DFT results

With r²SCAN, we obtain for Zr15Co13Bi15 (Imm2) a ρ of 9.94 g/cm³, a decomposition energy (negative if stable) of 39 meV per atom, a cohesion energy of 4.60 eV atom⁻¹ and a DOS at EF of 0.20 per eV per atom.
With r²SCAN, we obtain for ZrAuIn (F-43m) a ρ of 9.884 g/cm³, a mean nearest-neighbour (NN) spacing of 2.802 Å, an a-axis lattice constant of 6.470 Å and a ⟨d⟩ from the Zr site to its 4 NNs of 2.802 Å.
Calculations on Ge2VO6 (C2/c) with r2SCAN+U yield a ρ of 4.28 g/cm³ and a decomposition energy (negative if stable) of 97 meV per atom.
With r2SCAN+rVV10, we obtain for amorphous Ge0.31As0.14Se0.55 (remark: a learned potential made the glass) a mass density of 4.48 g/cm³.
Calculations on Ga2AlBP3Sb (P3m1) (2 + 2 superlattice) with r²SCAN yield a ρ of 4.064 g/cm³, a mean nearest-neighbour (NN) spacing of 2.288 Å, an a-axis lattice constant of 3.802 Å, a cell length c of 25.58 Å, an average bond length from Al to its 4 closest atoms of 2.383 Å and an average bond length from B to its 4 closest atoms of 2.238 Å.
Calculations on Ba4GeO (C2/c) with r²SCAN yield a ρ of 3.99 g/cm³.
Calculations on Ni2Si3 (P63/mmc) with r²SCAN yield a ρ of 5.22 g/cm³, a decomposition energy (negative if stable) of 15 meV per atom, a cohesion energy of 5.05 eV atom⁻¹ and a DOS at EF of 0.27 per eV per atom.
With r2SCAN+rVV10, we obtain for NiGeSb (Pbca) a ρ of 7.94 g/cm³, a decomposition energy (negative if stable) of 36 meV per atom, a cohesion energy of 4.08 eV atom⁻¹ and a DOS at EF of 0.18 per eV per atom.
With HSE, we obtain for Li2MgPbSe4 (I-4) a ρ of 4.400 g/cm³, a mean nearest-neighbour (NN) spacing of 2.562 Å, an a-axis lattice constant of 6.006 Å, a cell length c of 11.74 Å and a ⟨d⟩ from the Pb site to its 4 NNs of 2.629 Å.
With r²SCAN, we obtain for skutterudite CeOs4Sb12 a ρ of 9.58 g/cm³.
Calculations on amorphous Zr0.9Ge0.05Hf0.05O2 with r2SCAN+rVV10 (remark: a learned potential made the glass) yield a mass density of 5.69 g/cm³.
Calculations on Ca3GaN3 (C2/m) with r²SCAN yield a ρ of 3.72 g/cm³, a decomposition energy (negative if stable) of 57 meV per atom and a cohesion energy of 4.26 eV atom⁻¹.
With r²SCAN, we obtain for VCuPd2 (F222) a ρ of 9.881 g/cm³, a mean nearest-neighbour (NN) spacing of 2.620 Å, an average bond length from Pd to its 12 closest atoms of 2.692 Å and an average bond length from Cu to its 12 closest atoms of 2.692 Å.
Calculations on Sr2CeIrO6 (P21/c) with r²SCAN yield a ρ of 7.10 g/cm³, a decomposition energy (negative if stable) of 15 meV per atom, a cohesion energy of 5.81 eV atom⁻¹ and a DOS at EF of 0.16 per eV per atom.
Calculations on amorphous Ge25Sb24Se33Te18 with r2SCAN+rVV10 (remark: a learned potential made the glass) yield a mass density of 5.276 g/cm³, an E of 22.947 GPa, a mean coordination number of 2.803, a mean bond length ⟨d⟩ of 2.653 Å and a formation energy of -0.069 eV atom⁻¹.
Calculations on ScMnSi2 (Pmmn) with r²SCAN yield a ρ of 4.21 g/cm³, a decomposition energy (negative if stable) of 97 meV per atom, a cohesion energy of 4.65 eV atom⁻¹ and a DOS at EF of 0.36 per eV per atom.